MoW2Ta (space group Immm), at p = 8 GPa by TM => mean atomic volume 15.8 Å³/atom
Cu3Pt (space group P4/nmm), biaxially strained by +1.2% in the (001) plane by r²SCAN => mean atomic volume 12.5 Å³/atom
cubic Ni4N, biaxially strained by +1.2% in the (001) plane by MS-B86bl => mean atomic volume 10.3 Å³/atom
SnCdP2 (space group P-4m2) by r²SCAN+rVV10 => mean atomic volume 25.1 Å³/atom